PET-MAD-S 1.6 (machine-learned potential) run on Y4CuAg2In (R-3m) finished: K0 = 63 GPa
optPBE-vdW run on tetragonal CaIr2SiGe (I4mm) finished: mean atomic volume = 17.8 Å^3/atom
r2SCAN meta-GGA run on SrCu2As2 (I4/mmm) finished: lightness in the CIE L*a*b* color space = 74, CIE 1976 a* coordinate = -6, CIELAB b* = 6, chroma C* = 9
r2SCAN meta-GGA run on monoclinic Ca3PdAl3 (C2/m) finished: hyperbolic window width = 0.00 eV, average interband contribution to Im(ε) in the 800–2500 nm range = 34
r²SCAN+rVV10 run on antiperovskite Sr3SbN finished: K0 = 52 GPa
DFT (PBEsol) run on orthorhombic VCr2C2 (Cmcm) finished: theoretical Eg = 0.00 eV
r2SCAN meta-GGA run on calcium sulfate hemihydrate (Ca2(SO4)2·H2O) (C2) finished: nearest-neighbour bond length d(H–O) = 0.96 Å, nearest-neighbour bond length d(S–O) = 1.47 Å, nearest-neighbour bond length d(Ca–O) = 2.34 Å
r²SCAN+U run on monoclinic K3ZnFe2F9 (C2) finished: theoretical direct band gap = 3.10 eV
HSE06 hybrid DFT run on monoclinic ordered MgSiAs1.5P0.5 (C2) finished: theoretical direct band gap = 1.80 eV
r2SCAN meta-GGA run on Pt9In2Sb (P4/mmm) finished: average Bader volume of Pt = 17.2 Å^3, average Bader volume of In = 12.8 Å^3, average Bader volume of Sb = 14.8 Å^3
HSE06 hybrid DFT run on tetragonal GePtO4 (I4_1md) finished: wavenumber of the lowest-lying optical phonon at the Brillouin zone centre (negative if imaginary) = 108.9 cm-1
PET-OMat-S (machine-learned potential) run on rhombohedral In3Al4P4As3 (R3m), at 1 GPa (remark: without LO-TO splitting) finished: highest-frequency Γ mode without LO–TO splitting = 441 cm-1
r2SCAN meta-GGA run on orthorhombic Sr4Ag3Zn (Pmm2) finished: average Bader volume of Sr = 23.9 Å^3, average Bader volume of Ag = 40.1 Å^3, average Bader volume of Zn = 37.1 Å^3
r2SCAN meta-GGA run on orthorhombic Zr3AlN (Cmcm) finished: maximum phonon wavenumber = 507 cm-1, phonon band center = 253 cm-1, Debye temperature from the mean phonon frequency = 485 K, maximum phonon gap width Δω_max = 114 cm-1, ZPE = 47.0 meV per atom, cv at 298 K = 0.344 J g⁻¹ K⁻¹
r2SCAN meta-GGA run on CsNaU2O7 (P4/mmm) finished: energy separation between the two highest valence bands = 0.21 eV
vdW-DF2 run on ZrTlAl2 (P4/mmm) finished: E_form = -0.01 eV per atom
r²SCAN + SOC run on ZnHfN2 (I-42d), holes finished: Seebeck coefficient S at T = 300 K and doping concentration 1e+18 cm⁻³ = 712 μV/K, Seebeck coefficient S at T = 300 K and doping concentration 1e+19 cm⁻³ = 514 μV/K, Seebeck coefficient S at T = 300 K and doping concentration 1e+20 cm⁻³ = 323 μV/K, Seebeck coefficient S at T = 300 K and doping concentration 1e+21 cm⁻³ = 153 μV/K
HSE06 hybrid DFT run on tetragonal FeAuTe2 (I-42d) finished: theoretical Eg = 0.78 eV
r2SCAN meta-GGA run on monoclinic Mg8NiPt2 (C2/m) finished: worst-axis ρ0λ = 17.1 ×10⁻¹⁶ Ω m²
HSE06 hybrid DFT run on 4H-SiC (P6_3mc), Mg(Si)–Ti(Si) pair finished: complex binding energy for p-type limit, EF = Ev (positive if bound) = -0.05 eV, complex binding energy for EF = Ev + Eg/2 (positive if bound) = 0.21 eV, complex binding energy for n-type limit, EF = Ec (positive if bound) = 0.09 eV, complex binding energy for neutral defects (positive if bound) = 0.10 eV
r2SCAN meta-GGA run on Ca2Au3GaGe4 (P-4m2) finished: Vzz(Ca) = 1.41 ×10²¹ V/m², Ca quadrupolar asymmetry parameter ηQ = 0.16, magnitude of the Ca quadrupole coupling constant = 1.39 MHz, highest zero-field quadrupole resonance frequency of the Ca nuclei = 0.296 MHz, Vzz(Ga) = -5.56 ×10²¹ V/m², Ga quadrupolar asymmetry parameter ηQ = 0.00
r²SCAN+U run on Rb2Mn3O4 (C2/c) finished: largest local spin moment inside an integration sphere = 3.98 Bohr magnetons, stabilization energy of the best altermagnetic state over the best competing magnetic state = -11 meV per magnetic atom
r2SCAN meta-GGA run on hexagonal Hf3Ir2Sn3 (P-62m) finished: K0 = 148 GPa
r²SCAN shifted to the HSE06 gap run on ZnGa2Se2S2 (P1) finished: refractive index extrapolated to infinite wavelength = 2.46, high-frequency relative permittivity = 6.03, refractive index at a wavelength of 589 nm = 2.60, Δn(λ → ∞) = 0.028, optical birefringence at 589 nm = 0.041, reciprocal dispersive power = 13